Computed values

| Formula | Symmetry | Method | Result |
|---|---|---|---|
| cubic La2O3 | Ia-3, no. 206 | SCAN | volume of the conventional unit cell 1458 Å³; number of formula units Z 16 |
| TaAs | I41md | PET-OMat-S (machine-learned potential) | volume of the conventional unit cell 141.1 Å³; number of formula units Z 4 |
| CCr2Ga MAX phase | P63/mmc, no. 194 | DFT-PBEsol | volume of the conventional unit cell 86.08 Å³; number of atoms in the cell 8; volume per atom 10.76 Å³ |
| Al2BAs3 | I-4m2 | PET-MAD-S 1.6 (machine-learned potential) | volume of the conventional unit cell (12 atoms) 236.7 Å³; volume per atom 19.73 Å³ |
| orthorhombic CuGaSSe | I212121, no. 24 | DFT-HSE06 | volume of the conventional unit cell 327.9 Å³; number of atoms in the cell 16 |
| cubic Cr2Hf | Fd-3m, no. 227 | optB88-vdW | volume of the conventional unit cell (Z = 8) 351.0 Å³ |
| NbMoGe2Si2 | F222 | DFT (LDA) | volume of the conventional unit cell (24 atoms) 345.6 Å³; volume per atom 14.40 Å³ |
| delta-NV | - | DFT-r2SCAN | volume of the conventional unit cell (8 atoms) 69.68 Å³; volume per atom 8.710 Å³ |
| monoclinic Ba3Cr4F20Na2 | P21/c, no. 14 | r²SCAN+U | volume of the conventional unit cell (Z = 2) 814.3 Å³ |
| tetragonal BiFeTe2Zr2 | P-4m2, no. 115 | MACE-MPA-0 (machine-learned potential) | volume of the conventional unit cell (6 atoms) 137.9 Å³ |
| rhombohedral B6P | R-3m, no. 166 | DFT-PBEsol | volume of the conventional unit cell (hexagonal axes, 42 atoms) 364.2 Å³; volume per atom 8.671 Å³ |
| orthorhombic MgO3V | Cmcm, no. 63 | r²SCAN+U | volume of the conventional unit cell 277.8 Å³; number of atoms in the cell 20 |